Crystal	Symmetry	System	Theory	Result
InSbTe3	R3m	sheet, 2 layers	DFT-LDA	cleavage energy E_cl 0.32 J m⁻²
In1 Mn2 Ni4 Sn1	No. 123	-	DFT (r2SCAN)	largest site-resolved magnetic moment 3.86 μB; magnetization 0.99 T; absolute DOS spin polarization at E_F 37 %; FM stabilisation energy against the most favourable competing order 71 meV per magnetic atom